Simulation summary

formula  space group  method  result
F6 Fr2 Tc1  Fm3̄m, No. 225  r2SCAN shifted to the HSE06 gap  n(0) 1.54; optical permittivity ε_opt 2.37; refractive index at 589 nm 1.55; Abbe number 67; threshold energy for direct absorption of 1 per micrometer 7.28 eV; computed optical absorption onset relative to Eg 2.83 eV
Bi2 K3 S6 Y1  C2/m, No. 12  r2SCAN+rVV10 shifted to the HSE06 gap  n(0) 2.53; optical permittivity ε_opt 6.41; refractive index at 589 nm 2.74; optical anisotropy Δn in the long-wavelength limit 0.220; Δn at 589 nm 0.302; Abbe number 9.2